Within r²SCAN, the Ga_As-Zn_Ga associate in zinc-blende GaAs is found to have an ε(+1/0) − Ev of -0.04 eV, an ε(0/-1) − Ev of 0.18 eV and an ε(-1/-2) − Ev of 0.97 eV.

Sb vacancy in InSb2S4Cl in C2/m (site 4i at 0.45 0 0.22) was studied in HSE (remark: further charges may be stable), where its ε(+3/+1) − Ev equals 0.40 eV, its Ec − ε(+3/+1) equals 1.80 eV, its ε(+1/-3) − Ev equals 1.06 eV and its Ec − ε(+1/-3) equals 1.14 eV.